Simulation summary

According to LDA, orthorhombic IrMo3PtRu (Amm2) (-1.2% uniaxial strain along [001]) has a density of electronic states g(E) within roughly 0.4 eV on either side of the Fermi level of 0.797 states/eV per atom.

At the r²SCAN level, LaAl$_{11}$ (I4$_1$/amd) shows an unscreened Drude plasma frequency ħω_p of 5.36 eV, a lowest principal unscreened plasma frequency of 5.04 eV, a lowest-energy plasmon of 14.43 eV, a Q$_{LSP}$ (−ε′/ε″) at 633 nm of 1.6, a solar-weighted absorptance of an optically thick sample of 15 % and a T$_{vis}$ of a 10 nm film of 11 %.

According to r²SCAN, VCu$_6$Zn$_5$ (Cmmm) has a net magnetic moment μ of 0.00 μ_B/atom.

According to PBEsol, PbGe$_2$Si$_7$ (R3m) has a C33 of 148.5 GPa, a C44 of 38.77 GPa, a polycrystalline Poisson's ratio ν (Hill average) of 0.266, a v$_L$ (polycrystal) of 5.660 km/s, a transverse wave speed c$_T$ in a polycrystalline solid of 3.195 km/s and a Debye temperature derived from elastic moduli of 377.0 K.

At the HSE06 level, a hydrogen interstitial in columbite-type ZnV$_2$O$_6$ shows a (0/1+) level relative to the valence band maximum of 2.35 eV and a (0/1+) level's depth below the conduction band minimum of 1.16 eV.

According to SevenNet-l3i5 (machine-learned potential), ordered BaZn$_{1.5}$Cd$_{0.5}$O$_3$ (C2) has a lowest optical-branch frequency at the BZ center (negative for an imaginary mode) of 48.58 cm^-1.

At the r²SCAN level, NbFeIrZn (F$\bar{4}$3m) shows a Zn 3d electron count per atom (filled states) of 9.9 and a mean energy of the filled zinc 3d states measured from the Fermi level of -7.31 eV.

According to r²SCAN+U+rVV10, CsKMoBr$_6$ (P312) has an avg. spin mag. moment per Mo (own + induced) of 2 Bohr magnetons.

According to r²SCAN, a pair made of fluorine at the carbon position and a missing carbon atom in 4H-SiC has a minimum computed energy of the pair at 4.35 Å relative to the pair at its shortest separation (total charge +3) of 1.20 eV and a minimum computed energy of the pair at 4.36 Å relative to the pair at its shortest separation (total charge +3) of 1.17 eV.

At the MACE-MPA-0 (machine-learned potential) level, SrCa3Mg4 (P4/mmm) shows a K$_0$ of 24 GPa.

According to PBEsol, URuGa5 (P4/mmm) has a net magnetic moment μ of 0.00 μ_B/atom.

At the HSE06 level, Cs$_2$MgBr$_4$ (I4/mmm) shows a computed smallest direct gap of 5.23 eV.

At the PET-OMat-S (machine-learned potential) level, Ga$_4$Al$_2$N$_4$SbP (Cm) (+1.5% equibiaxial strain in (100)) shows a lowest optical-branch frequency at the BZ center (negative for an imaginary mode) of 67.65 cm^-1.

According to r²SCAN, Pd (I4/mmm) has an absorptive part of the interband relative permittivity at 3 eV of 9.0 and an absorptive part of the interband relative permittivity at 5 eV of 4.8.

At the r²SCAN+U level, FePaAsO5 (C2/c) shows an average Bader volume per Fe atom of 14.2 Å³, an average Bader volume per Pa atom of 15.9 Å³, an average Bader volume per As atom of 13.8 Å³ and an average Bader volume per O atom of 16.1 Å³.

According to r²SCAN+rVV10, BSF (P2$_1$/m) has a stiffness coefficient c$_{11}$ of 21.9 GPa, a stiffness coefficient c$_{12}$ of 8.4 GPa, a stiffness coefficient c$_{13}$ of 0.8 GPa, a stiffness coefficient c$_{22}$ of 178 GPa, a stiffness coefficient c$_{23}$ of 2.4 GPa and a stiffness coefficient c$_{33}$ of 45.8 GPa.